Simulation summary

According to r²SCAN+rVV10, R-3m Sb(0001) on P-3m1 MgI2(0001) has a minimum interfacial distance of 4.17 Å and an interfacial dipole shift of 0.292 eV.
According to r2SCAN, Ca₂Pt₆GaB (calcium platinum gallium boride) (R3̄m) has a Ca-site Vzz of 1.11 ×10²¹ V/m², a ηQ(Ca) of 0.00, an absolute value of the nuclear quadrupole coupling constant of calcium of 1.09 MHz, a highest-frequency Ca NQR line of 0.234 MHz, a Ga-site Vzz of -12.0 ×10²¹ V/m² and a ηQ(Ga) of 0.00.
At the HISS+SOC level, Hf₄AsGaN₂ (P6̄m2) shows a calculated electronic band gap of 0.00 eV.
According to r2SCAN, β-Ga₂O₃(100) with a V₂H overlayer has a specific interfacial energy of -1.17 J/m^2.
According to r²SCAN+rVV10, CaYbCN₂I₂ (Cm) has a number of 5d electrons per ytterbium atom in filled states of 1.0, an occupied Yb 5d band centre relative to the VBM of -5.72 eV, a number of 4f electrons per ytterbium atom in filled states of 13.9, an occupied Yb 4f band centre relative to the VBM of -0.07 eV, a number of 2p electrons per carbon atom in filled states of 1.9 and an occupied C 2p band centre relative to the VBM of -8.31 eV.
At the r²SCAN+rVV10 level, C4H15N5O5S (P-1) shows an electron band mass of 9.70 m0.
At the HSE06+D3 level, a freestanding sheet of AsS₂ (C2) (thickness of 3 layers) shows a cleavage energy Ecl of 0.21 J/m^2.
In the lab, BaO (NaCl type, Fm-3m) shows a formation enthalpy of -553.5 kJ/mol (298 K). According to r2SCAN, NiAs-type BaO (P63/mmc) has a formation energy of -2.74 eV per atom.
At the r2SCAN level, CoPaPN (P4/nmm) shows a magnetization of 0.13 T and a spin polarisation at the Fermi level of -8 %.
According to r2SCAN, the Hf-Mo-Cr compound Hf₂MoCr₃ (R3̄m) has a net magnetic moment μ of 0.00 Bohr magnetons per atom.
At the r2SCAN level, the Y-Rh-Cu compound Y₃Rh₇Cu₂ (R3̄m) shows a mean net atomic charge of Y from Bader analysis of 1.73 e, a mean net atomic charge of Rh from Bader analysis of -0.72 e and a mean net atomic charge of Cu from Bader analysis of -0.09 e.
At the r²SCAN+U level, MnZrO₃ (manganese zirconium oxide) (R3c) shows a calculated minimum vertical gap between the valence and conduction bands of 3.65 eV and a calculated SOC-corrected band gap of 3.64 eV.